Computed values

Sc₂O₂(SeO₃) (P2₁/c), (100)-oriented surface, O termination above Se / r2SCAN / mean in-plane tensile surface stress: 0.6 N/m
CaMn₂As₂ (P3̄m1), T/K = 300 / r2SCAN / median mean free path (MFP) of heat-conducting phonons: 28 nm / median heat-carrier speed: 2.4 km/s / median phonon lifetime (heat-carrying modes): 11 ps
CdHfN₂ (R3̄m), ε_biax = -1.6% in the (0001) plane / LDA / V/N: 11.9 Å^3/atom
BaPdI4O12 (P1), Sn substituting for I (site 3 of 4), 12.5% Sn / PBEsol+DMFT / maximum long-time d-shell magnetic moment in the paramagnetic phase: 0.972 Bohr magnetons / instantaneous d-shell moment (maximum over sites): 1.271 Bohr magnetons
Ta₂MoGe₂Si₄ (C222) / PBEsol / V/N: 14.5 Å^3/atom
LaV₀.₅Ti₀.₅O₃ (Pnma), random solid solution / r2SCAN+U / enthalpy of mixing: -13.4 meV/atom / regular-solution interaction parameter: -0.268 eV per shared site / net spin magnetization: 0.00 μ_B/atom / theoretical density: 6.32 g/cc / relative volume of mixing ΔV_mix/V_Vegard: 0.3 %
monoclinic HfO₂(111̄) with a TaN(101̄0) [P6̄m2] overlayer / r2SCAN+rVV10 / minimum interfacial distance: 2.03 Å / potential step due to the interface dipole: 0.118 eV
TiTa₄N₆ (P6₃22), gap: HSE06, wavelength: 248, period: 100, width: 30, height: 150 / PBEsol, with independent particles / thin-film refractive index (n) at λ = 248 nm: 2.85 / k_film(248 nm): 1.81
Y₂Ir₂Ge (C2/c) / r2SCAN / theoretical density: 10.49 g/cc / ΔE vs. competing phases: 5 meV/atom / cohesive energy per atom: 6.22 eV/atom / D(E_F): 0.66 per eV per atom
ZrTi₂O₆ (Cm) / r2SCAN / elastic constant C44: 53.9 GPa / elastic constant C55: 94.2 GPa / elastic constant C66: 41.3 GPa / elastic constant C15: 13.5 GPa / elastic constant C25: -16.3 GPa / elastic constant C35: -33.9 GPa
FeTeMoO₆ (P2₁2₁2) / r2SCAN+rVV10 (remark: not the ground state) / V/N: 13.0 Å^3/atom
Ti₄N₃ (Cmmm) / r2SCAN / n(Ti 3d) per atom summed over filled states: 2.6 / normalized first moment of the occupied Ti 3d projected density of states about E_F: -3.14 eV / n(N 2p) per atom summed over filled states: 4.2 / normalized first moment of the occupied N 2p projected density of states about E_F: -5.62 eV
SrCa₂Ge₆ (P6/mmm) / r2SCAN / bare conduction-electron plasma energy E_p: 5.42 eV / smallest principal value of unscreened ħω_p: 3.78 eV / lowest plasmon energy ħω_pl: 13.49 eV / −Re(ε)/Im(ε) at a wavelength of 633 nm: 0.16 / solar absorptance of an opaque sample: 39 %
NaMg₂GaO₄ (I4̄2m) / PBEsol / bulk modulus: 95 GPa
TaN (tantalum nitride) (I4₁md), free holes / HSE06 + SOC / maximum power factor divided by relaxation time at room temperature: 3.6 ×10¹⁰ W/(m K² s) / maximum power factor divided by relaxation time at 600 K: 14 ×10¹⁰ W/(m K² s) / maximum power factor divided by relaxation time at 900 K: 32 ×10¹⁰ W/(m K² s)
CuCo₂As₂O₈ (P1̄), (001)-oriented surface, 18.7 Å slab / HSE06 / surface energy per unit area: 0.37 J m-2
Be₂Ge₂AsP₃ (C2), (100)-oriented surface, a half layer of P termination above BeGe / r2SCAN / Δz of surface P (positive away from the slab center): 0.01 Å
Rb₂PtTeSe (Imm2) / r2SCAN+rVV10 / Pt–Se nearest-neighbor distance: 2.52 Å / Pt–Te nearest-neighbor distance: 2.62 Å / Rb–Te nearest-neighbor distance: 3.50 Å
Sn₃Zr₂SSe₉ (P3m1) / TM / calculated lowest direct band-gap energy E_dir: 0.993 eV
ZnO₂H₂(010) with a hexagonal MoTe₂(0001) overlayer / r2SCAN+rVV10 / W_sep: 0.380 J m-2 / minimum interfacial distance: 2.85 Å / potential step due to the interface dipole: -0.647 eV
green phase Er211 / r2SCAN / bulk modulus: 140 GPa
Ba2IrAgZn6 (Fm-3m) / r2SCAN / ε′(633 nm): 6.7 / optical dielectric constant (imaginary part, 633 nm): 15
Cs₂InV₂F₇ (I4/mmm) / r2SCAN+U / V/N: 17.3 Å^3/atom
ZnIn2TeSe3 (P1), at 300 K / r2SCAN+rVV10 / κ_lat: 4.7 W/m·K / κ_L (isotopically pure): 4.7 W/m·K / lattice thermal conductivity at a grain size of 100 nm: 2.6 W/m·K / lattice thermal diffusivity (D_lat): 3.3 mm²/s / C_V/V: 1.40 MJ/(m³ K) / anharmonic phonon linewidth as a percentage of phonon frequency (weighted by heat capacity): 0.98